Computed values

Calculations on the (112) face of La$_2$PdGa$_7$ (P4mm, No. 99) with r²SCAN (remark: on the PdGa side of (112), S next to La, H to La and Pd) yield a kinetic barrier to dissociation of surface-bound H$_2$S with the r2SCAN meta-GGA of 0.07 eV and a transition-state energy E$_{TS}$ for dissociative adsorption of H$_2$S (r²SCAN) of -0.558 eV.